According to r²SCAN, hexagonal C2 P1 Si1 Ta4 in P$\bar{6}$m2 has an average interband ε₂ between 800 and 2500 nm of 34.